First-principles data

Hf3SiO8 [I-42m, tetragonal], O 1s core level, reference: IrO2, in space group 136; r2SCAN; E_B measured from E_VBM 528.38 eV; BE shift -1.62 eV; initial-state contribution to the core-level shift -3.54 eV; final-state relaxation component of ΔBE 1.92 eV
MnPO4 [Pnma], O 1s core level; r²SCAN+U; E_B measured from E_VBM 529.42 eV
zirconium(IV) silicate [I41/amd, tetragonal], Zr 3d core level, reference: zirconium, in space group 194; r2SCAN; E_B measured from E_VBM 180.12 eV; BE shift 1.32 eV; initial-state contribution to the core-level shift -1.01 eV; final-state relaxation component of ΔBE 2.32 eV
ScPS4 [P-1], S 2p3/2 core level; HSE06; E_B measured from E_VBM 160.39 eV
chalcopyrite magnesium silicon diphosphide [I-42d, tetragonal], Mg 2p core level, reference: magnesium, in space group 194; r2SCAN; E_B measured from E_VBM 49.11 eV; BE shift -0.39 eV; initial-state contribution to the core-level shift -1.34 eV; final-state relaxation component of ΔBE 0.95 eV
γ-manganese(IV) oxide [C2/m, monoclinic], Mn 2p3/2 core level; HSE06; E_B measured from E_VBM 639.70 eV
2H delafossite silver aluminium oxide, Ag 3d core level, reference: silver, in space group 225; r2SCAN; E_B measured from E_VBM 367.59 eV; BE shift -0.71 eV; initial-state contribution to the core-level shift -1.46 eV; final-state relaxation component of ΔBE 0.75 eV
germanium disulphide [I-42d, tetragonal], Ge 3d core level, reference: germanium, in space group 227; r2SCAN; E_B measured from E_VBM 29.52 eV; BE shift 0.16 eV; initial-state contribution to the core-level shift -0.34 eV; final-state relaxation component of ΔBE 0.50 eV
AlSiTe [R-3m, rhombohedral], Te 3d core level, reference: NiTe2, in space group 164; r2SCAN; E_B measured from E_VBM 573.05 eV; BE shift 0.43 eV; initial-state contribution to the core-level shift -0.69 eV; final-state relaxation component of ΔBE 1.11 eV
La3Au3Bi4 [I-43d, cubic], Bi 4f core level, reference: bismuth, in space group 166; r2SCAN; E_B measured from E_VBM 156.28 eV; BE shift -0.72 eV; initial-state contribution to the core-level shift -0.65 eV; final-state relaxation component of ΔBE -0.07 eV
BaMg2Sb2 [P-3m1], Sb 3d core level, reference: antimony, in space group 166; r2SCAN; E_B measured from E_VBM 526.80 eV; BE shift -1.40 eV; initial-state contribution to the core-level shift -2.00 eV; final-state relaxation component of ΔBE 0.60 eV
ordered Cd0.25Zn0.75Te [P-43m, cubic], Cd 3d5/2 core level; HSE06; E_B measured from E_VBM 402.20 eV